1. Cd3Se2Te (Fdd2): r²SCAN+rVV10 shifted to the HSE06 gap refractive index at 589 nm (along a) 2.78, refractive index at 589 nm (along b) 2.79, refractive index at 589 nm (along c) 2.78